Simulation summary

1. CdSnAsP (space group I2_12_12_1, No. 24), self-trapped electron polaron: r²SCAN+rVV10 (remark: no self-trapped carrier was found) trapping energy 0.00 eV
2. Th3Te3H3IBr2 (space group Cm, No. 8), on the lattice of Th3Se3H3IBr2: r²SCAN+D3(BJ) (remark: without LO-TO splitting) top optical phonon 1100 cm-1
3. RaNiH4 (space group Cmcm, No. 63): r2SCAN meta-GGA permittivity at 633 nm (ε1) 11, permittivity at 633 nm (ε2) 3.9
4. Ag3Au4Al2 (space group C2/m): r2SCAN meta-GGA resistivity times mean free path along worst axis 17.5 ×10⁻¹⁶ Ω m²
5. cobalt(III) chloride (CoCl3) (space group R-3, No. 148), 2D slab, 2 layers: rev-vdW-DF2 cleavage energy 0.25 J/m2
6. TiNb5Mo6 (space group Immm, No. 71): r2SCAN meta-GGA density of states within about 0.4 eV of the Fermi level 0.858 states/eV per atom
7. Nb, (001) film, about 14 Å thick, with Ti for the outermost Nb: HSE12 (remark: doubtful) work function 4.04 eV
8. AgAuBr2F3 (space group P-1): HSE06 hybrid DFT calculated band gap 1.49 eV
9. Cs4OF (space group C2/m, No. 12): r²SCAN+rVV10 energy of formation -1.59 eV/atom
10. RbS2 (space group I-42d, No. 122): r²SCAN+rVV10 energy above hull 24 meV/atom, cohesive energy 3.14 eV/atom, density 2.66 g/cm³
11. La4PtPS2 (space group P2/m, No. 10): r²SCAN+rVV10 mean Bader charge (La) 1.63 e, mean Bader charge (Pt) -1.72 e, mean Bader charge (P) -1.83 e, mean Bader charge (S) -1.48 e
12. Co2AsTe2, 2D slab, two layers, parallel, Te over Te: HSE06+D3(BJ) calculated band gap 0.00 eV
13. BaAgSF (space group P4/nmm), Cl on S's site, in the growth that favours it most: r²SCAN with HSE06 band edges (remark: further charges may be stable) formation energy with Fermi level at valence band top (charge +1) -0.05 eV, formation energy with Fermi level at valence band top (charge -1) 4.08 eV
14. Lu2NBi (space group P4/nmm, No. 129): r2SCAN meta-GGA energy of formation -1.44 eV/atom
15. MgPt2Sn (space group I4/mmm, No. 139): MACE-MPA-0 (machine-learned potential) (remark: doubtful: it relaxed to a cell whose proportions differ from the given one's by over 8%) energy of formation -0.63 eV/atom
16. ordered Ba0.5Sr0.5Te (space group R-3m, No. 166): r²SCAN+rVV10 rms displacement along one axis at 298 K (Ba) 0.111 Å, rms displacement along one axis at 298 K (Sr) 0.113 Å, rms displacement along one axis at 298 K (Te) 0.110 Å